[r2SCAN] LaIrAsF [P4/nmm]: C_abs/V of a small sphere in water (400–700 nm) = 11 μm²/μm³, C_abs/V of a small sphere in water (700–1350 nm) = 3.7 μm²/μm³
[r2SCAN] SrMgSSe [R3m]: volume = 23.8 Å^3/atom
[r²SCAN+D3(BJ)] In₃Te₄ [R3̄m], under biaxial strain of +1% in the (0001) plane, other dimensions fixed: minimum optical phonon frequency ω_min at the Γ point (imaginary modes negative) = 11.59 cm-1
[r2SCAN] LaCu₆Al₆ [Immm]: modulus of elasticity in shear = 80.2 GPa, elastic modulus = 195 GPa, negative ratio of transverse to axial strain = 0.22, mass density = 5.88 g/cc, bulk modulus under hydrostatic loading = 116 GPa, Ranganathan–Ostoja-Starzewski anisotropy index = 0.16
[HSE06 + spin-orbit coupling] SrTi(BO₃)₂ [R3̄], electron carriers: (S²σ/τ)_max at room temperature = 9.5 ×10¹⁰ W/(m K² s), (S²σ/τ)_max at T = 600 K = 20 ×10¹⁰ W/(m K² s), (S²σ/τ)_max at T = 900 K = 22 ×10¹⁰ W/(m K² s)
[r2SCAN] InGaV₂O₈ [C2/m]: calculated electronic band gap = 3.60 eV
[PBEsol] RuRh₄Pt₄, (100) thin film, slab thickness of about 8 Å, indexed in the ordered cell, Pt atoms nearest the surface replaced with Co: mean density of states in a window of roughly ±0.2 eV centred on EF = 1.667 states/eV per atom, spin polarisation near the Fermi level = -8.86 %, maximum local spin moment = 1.985 μB
[HSE06] Na₃AlP₂ [Ibam]: calculated electronic band gap = 2.19 eV
[r2SCAN] ScNi₂P₂ [Pnma]: formation energy = -0.97 eV/atom
[HSE06] Ag₂InAlTe₄ [I4̄], N substituting for Te (N(Te)): (0/-) thermodynamic transition level above the valence band edge = 0.05 eV, (0/-) thermodynamic transition level below the conduction band edge = 1.48 eV
[r²SCAN+rVV10] P4/mmm TiAl(110) on Pnnm RuSb2(010) (remark: this method failed a lab check: work of separation): work of separation = 2.06 J/m^2
[r2SCAN] Be₂AlO₂N [Cmc2₁]: modulus of elasticity in shear = 132 GPa, elastic modulus = 325 GPa
[vdW-DF3-opt1] AgScTe2 [I-42d]: calculated electronic band gap = 1.32 eV
[r2SCAN] Cr₄S₅ [Cmc2₁]: formation energy = -0.94 eV/atom
[r2SCAN] Fe₃Si/a-ZrO₂ (remark: a learned potential made the glass; this method failed a lab check: effective work function on HfO₂): eWF = 4.264 eV
[r2SCAN] VZn₂In [P4/mmm]: average V Bader charge = 0.79 e, average Zn Bader charge = -0.27 e, average In Bader charge = -0.25 e
[r2SCAN] NbMo₂In₉ [Fmmm]: mean density of states in a window of roughly ±0.4 eV centred on EF = 0.264 states/eV per atom, spin polarisation near the Fermi level = 30.59 %, highest Γ-point phonon frequency of the simulation cell = 189.8 cm-1, maximum local spin moment = 1.048 μB, E_mix (ref. MoIn₃ and NbIn₃, both I4/mmm) = 4.879 meV atom⁻¹
[PBEsol] Sc2PbTiO6 [R3]: static εr = 31.2
[r2SCAN] BaAg2Sn2 [I4/mmm]: average on-site force constant of Ba = 55 N/m, average on-site force constant of Ag = 52 N/m, average on-site force constant of Sn = 90 N/m
[r²SCAN+rVV10 with HSE06 band edges] F-43m ZnS(100) on P-43m Cu3VS4(100), fit 2: barrier height for holes going from ZnS to Cu₃VS₄ = 0.0879 eV, barrier height for electrons going from Cu₃VS₄ to ZnS = 1.49 eV
[r²SCAN+rVV10] Mg₂In₂Se₅ [P3̄m1], at T = 300 K: a-axis lattice thermal conductivity of a single 100 nm grain = 3.5 W/m·K, lattice contribution to the thermal conductivity along b within one grain of size 100 nm = 3.5 W/m·K, lattice thermal conductivity along the c axis within a single 100 nm grain = 0.56 W/m·K
[r²SCAN+rVV10 with HSE06 band edges] film of Cs₂PbCl₆(111) on Ag₂GeS₃(100): barrier height for holes going from Cs₂PbCl₆ to Ag₂GeS₃ = -1.82 eV, barrier height for electrons going from Ag₂GeS₃ to Cs₂PbCl₆ = -1.02 eV
[r2SCAN] Sr3Ni2Si3 [Cmcm]: 450 nm reflectance = 40 %, 550 nm reflectance = 40 %, 633 nm reflectance = 45 %, 650 nm reflectance = 45 %
[r2SCAN] In3Sn [Fm-3m], 119Sn Mössbauer spectrum: chemical isomer shift of tin relative to SnO₂ or CaSnO₃ = 2.83 mm/s, quadrupolar splitting for Sn = 0.00 mm/s